First-principles data

tetragonal BiOBr, 2D slab, 1-layer by HSE06+D3 -> E_vac − E_VBM 8.0 eV; vs observed: BiOBr (P4/nmm): surface ionisation energy 5.94 eV (as-prepared powder, UPS)
MgTiRhGa (F-43m) by HSE06 -> calculated energy band gap 1.2 eV
AsSeCl (P63mc) by LDA (remark: doubtful) -> mean high-frequency relative permittivity 11.11, long-wavelength index of refraction (isotropic average) 3.333
ThCaBr6 (Pmma), valence-band holes by HSE06 + spin-orbit coupling -> Seebeck coefficient at 600 K and a carrier concentration of 1e+18 cm⁻³ 609 uV/K, Seebeck coefficient at 600 K and a carrier concentration of 1e+19 cm⁻³ 412 uV/K, Seebeck coefficient at 600 K and a carrier concentration of 1e+20 cm⁻³ 219 uV/K, Seebeck coefficient at 600 K and a carrier concentration of 1e+21 cm⁻³ 68 uV/K
BiPuLi (P63/mmc) by r2SCAN -> magnetic moment per atom 2.0 Bohr magnetons per atom
ordered Mg0.8Zn0.2O (Immm) by MS2 -> CBM effective mass 0.33 m₀
Ru3Mg on amorphous Al2O3 by r2SCAN (remark: a learned potential made the glass; this method failed a lab check: effective work function on HfO₂) -> effective work function (EWF) 3.614 eV
Al5CoHf (P4/mmm) by r2SCAN -> D(E_F) with spin-orbit interaction 0.30 per eV per atom, cohesion energy calculated with SO coupling 4.52 eV per atom
BeBa2P2 (Ibam), at a temperature of 600 K by r2SCAN+rVV10 -> a-axis lattice thermal conductivity of a single 100 nm grain 1.1 W m-1 K-1, lattice thermal conductivity along the b axis within a single 100 nm grain 0.86 W m-1 K-1, κ_L along c in a single 100 nm grain 1.7 W m-1 K-1
WSTe, neutral W vacancy (12-fold site) in a sheet, 36-atom cell, from the pure elements by PBEsol -> E_form 3.9 eV
FeVO4 (Cmcm) by GW (G0W0@r2SCAN) -> calculated minimum direct band gap 3.02 eV, calculated energy gap including spin-orbit interaction 2.98 eV, renormalisation factor Z at the valence-band maximum 0.70, quasiparticle weight at the conduction band minimum 0.64; vs observed: FeVO4 (P-1): optical gap 2.1 eV
SnCrBa2O6 (I4/mmm) by r2SCAN+U -> in-plane electron effective mass m*_ab 2.4 m₀, electron effective mass along c 22 m₀
AlCo2Sc8 (C2/m) by r2SCAN -> mean Bader atomic volume of scandium 15.2 Å^3, mean Bader atomic volume of cobalt 34.5 Å^3, mean Bader atomic volume of aluminum 41.2 Å^3
TiAgTlF6 (P3) by r2SCAN -> V/N 16 Å³/atom
MgCoCuO3 (Pmn21) by PBEsol (remark: doubtful) -> near-E_F spin polarization -48.03 %
GaSi4C4N (R3m) by HSEsol -> V/N 10 Å³/atom
GdTaC2 (R-3m) by r2SCAN -> plasma frequency 2.89 eV, RMS Fermi velocity 5.46 ×10⁵ m/s, resistivity–mean free path product (ρλ) 33.4 ×10⁻¹⁶ Ω m², plasma frequency along the direction where it is lowest 2.34 eV, ω_p,max 3.13 eV, resistivity–mean free path product along the best axis 28.8 ×10⁻¹⁶ Ω m²
PtPd3Y4 (Pmm2) by r2SCAN -> unscreened intraband plasma energy 4.45 eV, smallest principal value of unscreened ħω_p 3.16 eV, lowest bulk plasmon energy 11.60 eV, plasmonic quality factor −ε_1/ε_2 at 633 nm 0.16, solar-weighted absorptance of an optically thick sample 44 %, daylight transmission at 10 nm thickness 32 %
Sc8BiSb5 (I-4) by r2SCAN -> partial DOS of Sc 3d states at E_F per eV and Sc atom 0.48, partial DOS of Bi 6s states at E_F per eV and Bi atom 0.003, partial DOS of Bi 6p states at E_F per eV and Bi atom 0.081, partial DOS of Sb 5s states at E_F per eV and Sb atom 0.003, partial DOS of Sb 5p states at E_F per eV and Sb atom 0.067
Co2La2SiGeP2 (P21/m), alternating spin-up and spin-down (010) planes by HSE06 (remark: doubtful: it includes the strain energy of another functional's geometry) -> total energy with respect to the ferromagnetically initialised solution 43.23 meV per Co atom
TlCaHfF7 (Cmcm) by r2SCAN -> CBM effective mass 1.10 m₀
Sn2Au4Y3Si2 (Immm) by r2SCAN -> V/N 21 Å³/atom
Pd6IrTa2 (C2/m) by r2SCAN -> average interband dielectric loss factor ε″ over the 800–2500 nm band 46
AcCsSSe (R3m) by r2SCAN -> lowest optical phonon frequency at Γ (imaginary shown as negative) 45.02 cm^-1, mean high-frequency relative permittivity 4.296, long-wavelength index of refraction (isotropic average) 2.073, optical anisotropy Δn (n_e − n_o) -0.131